[HSE06 hybrid DFT] ZnMn2WN4 (I-4), temperature: 300 (remark: without scattering by spins): largest principal value of the lattice thermal conductivity tensor at room temperature (HSE06, phonon BTE) = 33.72 W/m-K, average isotopically pure lattice thermal conductivity at room temperature (BTE, HSE06) = 34.48 W/m-K, a-axis lattice thermal conductivity at room temperature (BTE, HSE06) = 33.72 W/m-K, b-axis lattice thermal conductivity at room temperature (HSE06, phonon BTE) = 33.72 W/m-K, lattice thermal conductivity along the c axis at room temperature (BTE, HSE06) = 31.76 W/m-K